Calculated properties

Crystal  Space group  Theory  Result
interface between CoSi₂ and Si (111), with segregated Bi  -  r²SCAN  interface energy E_int 1.10 J/m²
La2Pd2Cu3  C2/m  r²SCAN  imaginary part of the interband dielectric function at 3 eV 12; imaginary part of the interband dielectric function at 5 eV 6.1
Ag₅Zn₂Ga₅  No. 12  r²SCAN  Ag-4d N(EF) per eV per Ag atom 0.051; Zn-3d N(EF) per eV per Zn atom 0.009; Ga-4s N(EF) per eV per Ga atom 0.076; Ga-4p N(EF) per eV per Ga atom 0.36
Cd₃Be₂Se₂Te₃  No. 160  GGA-PBEsol  hole effective mass (harmonic mean over directions) 0.238 m_e; VRH shear modulus G 17.53 GPa; VRH Young's modulus 47.03 GPa; c11 68.83 GPa; c12 35.64 GPa
Ca3Au2In  P4/mmm  r²SCAN  first-neighbor distance r(Ca–Au) 3.11 Å; first-neighbor distance r(Ca–In) 3.34 Å
Y₆InAs₂Te₃  No. 12  r²SCAN+rVV10  density of states at the Fermi level 0.31 per eV per atom
Mg₂Pd₂GeTe  No. 115  r²SCAN+rVV10  shear modulus 29 GPa; elastic modulus 80 GPa
SrMg₂Ni₂  No. 139  r²SCAN  density of states at the Fermi level 0.51 per eV per atom